First-principles data

Q: What does DFT-r2SCAN give for Hg3Rb2F9 (P-3m1)?
A: The E_hull (compound itself excluded from the hull) is 11 meV/atom and the DOS(EF) is 0.27 per eV per atom.

Task: estimate the DFT-r2SCAN result for Au3Sr4 (I-43d).
Answer: E_hull (compound itself excluded from the hull) 22 meV/atom and DOS(EF) 0.55 per eV per atom